Simulation summary

Within HSE06, GeSi2 [I-4m2, tetragonal] is found to have a calculated band gap of 1.12 eV.
GeP [R3m, rhombohedral] (absolute temperature 300 K) was studied in r2SCAN+rVV10, where its lattice thermal conductivity κL equals 48 W/m-K, its kL (no isotope scattering) equals 61 W/m-K, its lattice thermal conductivity κL for 100 nm grains equals 17 W/m-K, its thermal diffusivity due to phonons equals 29 mm²/s, its CV per unit volume equals 1.66 MJ/(m³ K) and its Cv-weighted anharmonic phonon linewidth as % of frequency equals 0.30.
Within HSE06, CsTbTe2 [P6_3/mmc, hexagonal] (remark: 4f levels left out) is found to have a calculated band gap of 1.92 eV.
Within r2SCAN, Sr2Cu3Zn5 [P-4m2, tetragonal] is found to have an average QTAIM charge of Sr of 1.38 e, an average QTAIM charge of Cu of -0.45 e and an average QTAIM charge of Zn of -0.28 e.
YZnIn6 [P4/mmm, tetragonal] was studied in r2SCAN, where its V/N equals 24.1 Å3/atom.
Rh(111) on BaO-ended BaSnO3(001) (cubic perovskite structure) was studied in r2SCAN+rVV10 with HSE06 band edges, where its n-type Schottky barrier height equals 0.19 eV.
Within r2SCAN+rVV10, P-3m1 BaMg2As2(0001) with a Pnma Sb2S3(101) overlayer, coincidence cell 2 is found to have a work of separation of 0.500 J m⁻², a shortest interfacial contact distance of 2.53 Å and an interfacial dipole of 0.602 eV.
HfZrMo4O16 [Pm, monoclinic] ((001) in-plane biaxial strain of +0.8%) was studied in PBEsol, where its strain energy per atom equals 0.537 meV per atom and its average in-plane stress (tensile positive) equals 0.915 GPa.
Within r2SCAN, Ta3W [P2/m, monoclinic] is found to have a reflectivity for light of wavelength 450 nm of 48 %, a reflectivity for light of wavelength 550 nm of 48 %, a reflectivity for light of wavelength 633 nm of 48 % and a reflectivity for light of wavelength 650 nm of 48 %.
Electron carriers in ZrO2 [P4_2/nmc, tetragonal] was studied in r2SCAN + SOC, where its (PF/τ)_max (300 K) equals 4.5 ×10¹⁰ W/(m K² s), its (PF/τ)_max (600 K) equals 22 ×10¹⁰ W/(m K² s) and its (PF/τ)_max (900 K) equals 45 ×10¹⁰ W/(m K² s).
BaAl2NbO6 [I-42m] (at 6 GPa) was studied in r2SCAN, where its V/N equals 10.3 Å3/atom.
Within PBEsol, Li5PS [P4/mmm, tetragonal] is found to have a static εr of 14.5.